Calculated properties

Within r²SCAN, for the best-conducting or the mean polarisation, SrPt₂Ga₂ [P4/nmm, #129] (wavelength: 633, thickness: 10) (remark: above a zero of ε1 at 4.77 eV that is too damped to count) is found to have a lowest plasmon energy for the electric field along the most conductive direction or averaged over directions of 13.14 eV.

Within r²SCAN+rVV10, for the best-conducting or the mean polarisation, thorium tritelluride [Cmcm, #63] (remark: above a zero of ε1 at 1.97 eV that is too damped to count) is found to have a lowest plasmon energy for the electric field along the most conductive direction or averaged over directions of 16.20 eV.

Within r²SCAN, for the best-conducting or the mean polarisation, CaIn [Pm3̄m, #221] is found to have a lowest plasmon energy for the electric field along the most conductive direction or averaged over directions of 10.64 eV.

Zr₄PdZn [Cmmm, #65] (wavelength: 633, thickness: 10) was studied in PBE, for the best-conducting or the mean polarisation, where its lowest plasmon energy for the electric field along the most conductive direction or averaged over directions equals 13.92 eV.

Within PBEsol, for the best-conducting or the mean polarisation, Pb₂CdAuO₆ [Cmmm, #65] (wavelength: 633, thickness: 200) is found to have a lowest plasmon energy for the electric field along the most conductive direction or averaged over directions of 1.29 eV and a threshold energy for interband transitions to give ε″ = 1 (most conductive or averaged polarisation) of 0.33 eV.

CaCu₂Ge₂ [I4/mmm, #139] was studied in r²SCAN, for the best-conducting or the mean polarisation, where its lowest plasmon energy for the electric field along the most conductive direction or averaged over directions equals 15.01 eV.

ThCoP [P6̄m2, #187] was studied in r²SCAN, for the best-conducting or the mean polarisation, where its lowest plasmon energy for the electric field along the most conductive direction or averaged over directions equals 8.01 eV.

Within r²SCAN+rVV10, for the best-conducting or the mean polarisation, BaAgSn [P63/mmc] is found to have a lowest plasmon energy for the electric field along the most conductive direction or averaged over directions of 2.78 eV.

Within r²SCAN, for the best-conducting or the mean polarisation, HfRuP [P-62m] is found to have a lowest plasmon energy for the electric field along the most conductive direction or averaged over directions of 21.82 eV.

Within r²SCAN+rVV10, for the best-conducting or the mean polarisation, Cs₄PtAu₃ [C2/m, #12] is found to have a lowest plasmon energy for the electric field along the most conductive direction or averaged over directions of 4.54 eV.

LiMg₂Ga₂ [P4/m, #83] was studied in r²SCAN, for the best-conducting or the mean polarisation (remark: above a zero of ε1 at 2.22 eV that is too damped to count), where its lowest plasmon energy for the electric field along the most conductive direction or averaged over directions equals 12.98 eV.

AlB2-type CrB2 [P6/mmm] was studied in r²SCAN, for the best-conducting or the mean polarisation (remark: above a zero of ε1 at 1.20 eV that is too damped to count), where its lowest plasmon energy for the electric field along the most conductive direction or averaged over directions equals 11.18 eV.

Within PBEsol, for the best-conducting or the mean polarisation, CaHgTl [P-6m2] (wavelength: 633, thickness: 10) (remark: above a zero of ε1 at 2.54 eV that is too damped to count) is found to have a lowest plasmon energy for the electric field along the most conductive direction or averaged over directions of 6.33 eV.

Mg₂IrSn₂ [I4₁/amd, #141] was studied in r²SCAN, for the best-conducting or the mean polarisation (remark: above a zero of ε1 at 1.52 eV that is too damped to count), where its lowest plasmon energy for the electric field along the most conductive direction or averaged over directions equals 14.70 eV.

Within r²SCAN, for the best-conducting or the mean polarisation, Hf3N2S [P-6m2] (wavelength: 633, thickness: 10) is found to have a lowest plasmon energy for the electric field along the most conductive direction or averaged over directions of 3.36 eV.

CaIrN [P4₂/mmc, #131] was studied in r²SCAN+rVV10, for the best-conducting or the mean polarisation, where its lowest plasmon energy for the electric field along the most conductive direction or averaged over directions equals 13.55 eV.

AgOsO₃ [Fd3̄m, #227] (wavelength: 555, thickness: 200) was studied in PBEsol, for the best-conducting or the mean polarisation, where its lowest plasmon energy for the electric field along the most conductive direction or averaged over directions equals 1.86 eV.

Li₂Hg₃PbBi₄ [P4/mmm, #123] was studied in r²SCAN, for the best-conducting or the mean polarisation, where its lowest plasmon energy for the electric field along the most conductive direction or averaged over directions equals 11.94 eV.

Within PBE, for the best-conducting or the mean polarisation, SrInAl [Pnma, #62] (wavelength: 300, thickness: 10) is found to have a lowest plasmon energy for the electric field along the most conductive direction or averaged over directions of 10.90 eV.

TlCu₂S₂ [I4/mmm, #139] was studied in r²SCAN+rVV10, for the best-conducting or the mean polarisation, where its lowest plasmon energy for the electric field along the most conductive direction or averaged over directions equals 1.34 eV.

CaCu₅ [P6/mmm, #191] was studied in r²SCAN, for the best-conducting or the mean polarisation, where its lowest plasmon energy for the electric field along the most conductive direction or averaged over directions equals 7.73 eV.

Within r²SCAN, for the best-conducting or the mean polarisation, MgNiPb [Pnma, #62] is found to have a lowest plasmon energy for the electric field along the most conductive direction or averaged over directions of 13.42 eV.

Within r²SCAN, for the best-conducting or the mean polarisation, NiAs-type IrSn is found to have a lowest plasmon energy for the electric field along the most conductive direction or averaged over directions of 16.34 eV.

Within PBEsol, for the best-conducting or the mean polarisation, CaCuZn [Pnma, #62] (wavelength: 555, thickness: 10) is found to have a lowest plasmon energy for the electric field along the most conductive direction or averaged over directions of 11.31 eV.

Within PBEsol, for the best-conducting or the mean polarisation, Ca₂Pt₂Si [C2/c, #15] (wavelength: 633, thickness: 10) (remark: above a zero of ε1 at 3.48 eV that is too damped to count) is found to have a lowest plasmon energy for the electric field along the most conductive direction or averaged over directions of 13.30 eV.

Within PBEsol, for the best-conducting or the mean polarisation, LiMgCdIn [F4̄3m, #216] (wavelength: 250, thickness: 10) is found to have a lowest plasmon energy for the electric field along the most conductive direction or averaged over directions of 10.08 eV.

Bi₂Sb [P3̄m1, #164] was studied in r²SCAN, for the best-conducting or the mean polarisation, where its lowest plasmon energy for the electric field along the most conductive direction or averaged over directions equals 5.25 eV.

Within r²SCAN, for the best-conducting or the mean polarisation, LiCu₂Si [Fm3̄m, #225] is found to have a lowest plasmon energy for the electric field along the most conductive direction or averaged over directions of 2.10 eV.

Mg₃Pd₃SnSb₂ [I4̄m2, #119] was studied in r²SCAN, for the best-conducting or the mean polarisation, where its lowest plasmon energy for the electric field along the most conductive direction or averaged over directions equals 2.35 eV.

MgPtGe [Pnma, #62] was studied in r²SCAN, for the best-conducting or the mean polarisation, where its lowest plasmon energy for the electric field along the most conductive direction or averaged over directions equals 17.72 eV.

Within r²SCAN+rVV10, for the best-conducting or the mean polarisation, NaLi₂Ni₂N₂ [Cmmm, #65] is found to have a lowest plasmon energy for the electric field along the most conductive direction or averaged over directions of 4.41 eV.

NaLiSn [P6₃/mmc, #194] was studied in r²SCAN+rVV10, for the best-conducting or the mean polarisation, where its lowest plasmon energy for the electric field along the most conductive direction or averaged over directions equals 2.90 eV.